DFT results

We ran r2SCAN meta-GGA on a Co$_2$NiB(101) slab (Pnma) and found that its surface energy is 2.53 J/m². When a Pd$_4$Se(100) slab (P-42$_1$c) (terminated by a half-occupied layer of Se, with Pd beneath) is calculated with r2SCAN meta-GGA, the surface energy is 1.20 J/m². We ran r2SCAN meta-GGA on a Sr$_3$AlHfTaO$_9$(11-20) slab (P3c1) and found that its surface energy is 1.53 J/m². When a β-Co(111) slab (thickness t = 14.0 Å) is calculated with PET-OMat-S (machine-learned potential), the surface energy is 2.06 J/m². When Co (Fm-3m) is measured, the mean surface energy is 1.95 J/m² (solid-vapour, near melting point). We ran r2SCAN meta-GGA on the (101) surface of Zr2TiN2 (C2/m) and found that its surface energy is 1.92 J/m². When a BaMg$_4$Sn$_2$(211) slab (P4$_2$/mnm) (Mg-terminated, with MgSn beneath) is calculated with r2SCAN meta-GGA, the surface energy is 0.64 J/m². We ran r2SCAN meta-GGA on an In$_2$TiO$_5$(001) slab (Pnma) (O-terminated, with O and Ti beneath) and found that its surface energy is 1.39 J/m². When the (100) surface of Zr6Rh7Al16 (Fm-3m) is calculated with r2SCAN meta-GGA, the surface energy is 2.03 J/m². We ran r2SCAN meta-GGA on a VCr$_2$C(010) slab (Cmcm) (spin polarization neglected) and found that its surface energy is 2.96 J/m². When a P$_4$O$_7$(100) slab (P2$_1$/c) is calculated with r2SCAN+rVV10, the surface energy is 0.16 J/m². When a V$_6$Au(10-10) slab (R-3) (thickness t = 16.1 Å) is calculated with PET-OMAD-S (machine-learned potential), the surface energy is 2.29 J/m². When a CsClF$_6$(11-20) slab (R-3m) (thickness t = 8.6 Å) is calculated with r2SCAN meta-GGA, the surface energy is 0.13 J/m². When a Ra$_3$Ga$_3$N$_5$(001) slab (C2/c) is calculated with r2SCAN meta-GGA, the surface energy is 0.64 J/m². We ran r2SCAN meta-GGA on a Zr$_5$CuBi$_3$(21-30) slab (P6$_3$/mcm) and found that its surface energy is 1.18 J/m². We ran r2SCAN meta-GGA on an antiperovskite Mn$_3$ZnN(111) slab and found that its surface energy is 1.72 J/m². When an ordered Ba$_{0.25}$Sr$_{0.75}$O(201) slab (Cmmm) is calculated with r2SCAN meta-GGA, the surface energy is 0.52 J/m². When an In$_2$GeSTe$_2$(110) slab (I4mm) (thickness t = 11.8 Å) is calculated with rev-vdW-DF2 (remark: doubtful: it includes the strain energy of another functional's geometry), the surface energy is 0.29 J/m². We ran r2SCAN+rVV10 on a Tl$_2$SrSb$_4$Si$_4$O$_{20}$(110) slab (Pc) (remark: may be polar) and found that its surface energy is 1.24 J/m². When the (321) surface of RhPb2 (I4/mcm) is calculated with r2SCAN meta-GGA, the surface energy is 0.62 J/m². We ran r2SCAN+rVV10 on an ordered MgTe$_{0.25}$Se$_{0.75}$(120) slab (Pmn2$_1$) and found that its surface energy is 0.54 J/m². When a Cu$_3$OCl$_2$(011) slab (Imm2) is calculated with r2SCAN meta-GGA, the surface energy is 0.24 J/m². We ran r2SCAN meta-GGA on an YAgSi(10-10) slab (P-62m) (terminated by a half-occupied layer of YAgSi, with Ag beneath) and found that its surface energy is 1.49 J/m². We ran DFT (PBEsol) on a Pd$_4$Ag$_3$Cd(101) slab (I4/mmm) and found that its surface energy is 1.29 J/m². When an Y$_2$Al(101) slab (Pnma) (Y-terminated, with Al and 2 Y beneath) is calculated with r2SCAN meta-GGA, the surface energy is 1.18 J/m². We ran r2SCAN meta-GGA on a LiCr$_3$O(PO$_4$)$_3$(001) slab (P2$_1$/m) and found that its surface energy is 0.86 J/m². When a CaY$_2$O$_4$(101) slab (Pnma) (terminated by O (out of YO), with O, Y (out of YO) and Ca beneath) is calculated with r2SCAN meta-GGA, the surface energy is 1.16 J/m². When a Fe$_3$Co$_4$Al(100) slab (P4/mmm) is calculated with r2SCAN meta-GGA, the surface energy is 2.65 J/m². When a Mg$_4$Zn$_3$(0001) slab (P6$_3$/m) (thickness t = 6.9 Å) is calculated with optB88-vdW (remark: doubtful: it includes the strain energy of another functional's geometry), the surface energy is 0.86 J/m². When a LaCuTe$_2$(102) slab (Pnma) is calculated with r2SCAN+rVV10, the surface energy is 0.44 J/m². When the (331) surface of HgCd3Te4 (P-43m) is calculated with r2SCAN+rVV10, the surface energy is 0.42 J/m². We ran r2SCAN meta-GGA on a rock-salt NdN(100) slab and found that its surface energy is 0.87 J/m². When the (211) surface of MgSiTeO6 (P42nm) is calculated with r2SCAN meta-GGA (remark: may be polar), the surface energy is 1.46 J/m².